Formula, Symmetry, System, Theory, Remark, Result
wurtzite-stannite Cu2HgSiSe4, -, hydrogen at an interstitial site, r2SCAN with HSE06 band edges, -, (+1/−1) defect level above the top of the valence band 0.77 eV; (+1/−1) defect level below the bottom of the conduction band 0.28 eV
Sc2Se3, Fddd, "Sc vacancy, site 16g at 0.12 0.12 0.38", r2SCAN with HSE06 band edges, further charges may be stable, (+1/−1) defect level above the top of the valence band 0.34 eV; (+1/−1) defect level below the bottom of the conduction band 1.12 eV; (−1/−3) defect level above the top of the valence band 0.48 eV; (−1/−3) defect level below the bottom of the conduction band 0.98 eV
Sc2SeS2, "Immm, #71", nitrogen on the selenium site, hybrid DFT (HSE06), further charges may be stable, (0/−1) defect level above the top of the valence band 0.35 eV; (0/−1) defect level below the bottom of the conduction band 1.78 eV
akimotoite (MgSiO3), R-3, Si on Mg's site, r2SCAN with HSE06 band edges, -, (−1/−2) defect level above the top of the valence band 7.84 eV; (−1/−2) defect level below the bottom of the conduction band 0.29 eV
YWN3, C2/c, W vacancy, hybrid DFT (HSE06), further charges may be stable, (+3/+2) defect level above the top of the valence band 0.67 eV; (+3/+2) defect level below the bottom of the conduction band 2.70 eV; (+2/0) defect level above the top of the valence band 1.58 eV; (+2/0) defect level below the bottom of the conduction band 1.79 eV; (0/−1) defect level above the top of the valence band 2.70 eV; (0/−1) defect level below the bottom of the conduction band 0.68 eV
Ba2CaAl2P4, "C2/m, #12", lithium on the calcium site, hybrid DFT (HSE06), -, (+1/−1) defect level above the top of the valence band 0.26 eV; (+1/−1) defect level below the bottom of the conduction band 0.76 eV
Y2O2Te, "I4/mmm, #139", hydrogen at an interstitial site, r2SCAN with HSE06 band edges, -, (+1/−1) defect level above the top of the valence band 0.50 eV; (+1/−1) defect level below the bottom of the conduction band 1.16 eV
Y3CuGeS7, "P63, #173", zirconium on the yttrium site, DD-RSH-CAM, -, (+1/0) defect level above the top of the valence band 2.22 eV; (+1/0) defect level below the bottom of the conduction band 1.05 eV; (0/−3) defect level above the top of the valence band 2.81 eV; (0/−3) defect level below the bottom of the conduction band 0.46 eV